MACE-MPA-0 (machine-learned potential) predicts that orthorhombic Cu2ZnGaTe4 [Ama2] has a unit cell volume of 903.2 Å³ and a number of atoms in the cell of 32.

r2SCAN+rVV10 predicts that monoclinic La6CuSe5 [C2/m] has a unit cell volume of 675.1 Å³ and a number of atoms in the cell of 24.

r2SCAN+D3(BJ) gives orthorhombic ordered In0.6Al0.4P [Imm2] a unit cell volume of 463.5 Å³ and a number of atoms in the cell of 20.

DFT (PBEsol) predicts that monoclinic La2InSi2 [C2/m] has a unit cell volume (20 atoms) of 495.7 Å³.

DFT (PBEsol) predicts that chalcopyrite cadmium silicon arsenide [I-42d] has a unit cell volume (16 atoms) of 378.4 Å³.

DFT (r2SCAN) gives hexagonal SrPtAs [P-6m2] a unit cell volume of 70.99 Å³ and a number of formula units Z of 1.

r2SCAN+D4+SOC predicts that monoclinic LaGaZn [C2/m] has a unit cell volume (Z = 4) of 266.4 Å³.

HISS predicts that orthorhombic SrCaIr4Ge4 [Cmmm] has a unit cell volume of 362.4 Å³, a number of formula units Z of 2 and a volume per atom of 18.12 Å³.